Formula	Space group	System	Functional	Result
TiV2N3(10-11) surface	R-3m, rhombohedral	-	DFT-r2SCAN	surface energy σ 1.95 J/m2
ordered Y3AsTe1.5S0.5	C2/m, monoclinic	-	r2SCAN+rVV10	mean imaginary part of the interband dielectric function from 800 to 2500 nm 13
CsSb(PO4)2	P-3, trigonal	300 K	DFT-r2SCAN	median group velocity vg of the heat carriers in the most thermally resistive direction 1.4 km/s; median heat-carrier lifetime in the least thermally conductive direction 9.2 ps
Rb2WF8	Imm2, orthorhombic	-	DFT-r2SCAN	shortest W–F bond length 1.90 angstrom; shortest Rb–F bond length 2.80 angstrom
ordered Mg0.75Hg0.25Se(010) surface	Pmn21, orthorhombic	outermost layer MgHgSe2, subsurface Mg2Se2	r2SCAN+rVV10	surface energy σ 0.44 J/m2
Sr2ZnSi2O7	P-421m	interstitial H	DFT-HSE06	(1+/1−) level relative to the valence band maximum 3.93 eV; (1+/1−) level's depth below the conduction band minimum 1.88 eV
Ti8NbMo2	C2/m, monoclinic	-	DFT-r2SCAN	plasma frequency 2.38 eV; Fermi-surface rms average of vF 1.64 ×10⁵ m/s; λ × ρ0 16.1 ×10⁻¹⁶ Ω m²; min. plasma freq. 2.24 eV; ħω_p (max) 2.63 eV; product of resistivity and electron mean free path along the most favourable axis 13.7 ×10⁻¹⁶ Ω m²
AgTlSe2	R-3m	-	PBEsol+D3(BJ)	mean density of states in a window of roughly ±0.2 eV centred on EF 0.587 states/eV per atom; average Fermi velocity 5.935 10⁵ m/s